Simulation summary

## Zr4C2SbP [P-6m2]
r2SCAN results
volume of the conventional unit cell (Z = 1): 135.3 Å³

## CoTiSi [Pnma, orthorhombic]
CHGNet 0.3.0 (machine-learned potential) results
volume of the conventional unit cell: 157.6 Å³
number of atoms in the cell: 12
volume per atom: 13.13 Å³

## WGe₂ (tungsten digermanide) [I4/mmm, tetragonal]
PBEsol results
cell volume: 89.58 Å³
number of atoms in the cell: 6

## Fe₂KAs₂ [I4/mmm, tetragonal]
r2SCAN results
unit cell volume (10 atoms): 216.3 Å³

## Tc₂Ti₁₅Ca₁₃Ba₂O₄₈ [P1, triclinic]
r2SCAN results
unit cell volume: 916.8 Å³
number of formula units Z: 1

## C₃₄H₂₈O₁₆ [P1̄, triclinic]
r2SCAN+rVV10 results
cell volume V: 716.8 Å³
number of formula units Z: 1

## PbGeBiAs [R3m, rhombohedral]
rev-vdW-DF2 results
cell volume (hexagonal axes, Z = 3): 347.6 Å³
volume per atom: 28.96 Å³

## Mg₃SbN [Pm3̄m, cubic]
r2SCAN results
cell volume (Z = 1): 81.95 Å³

## CuGeSiP₃ [Cm, monoclinic]
HSE06 results
volume of the unit cell: 223.0 Å³
number of atoms in the cell: 12

## CdNi₄Mn₂Si [R3̄m, rhombohedral]
SevenNet-l3i5 (machine-learned potential) results
unit cell volume (hexagonal axes): 302.2 Å³
number of formula units Z: 3

## Zr₆ON₆ [P3m1, trigonal]
r2SCAN results
unit cell volume: 157.3 Å³
number of formula units Z: 1

## ZnSi₇P₂ [I4̄m2, tetragonal]
HSE06 results
unit-cell volume (Z = 2): 395.0 Å³
volume per atom: 19.75 Å³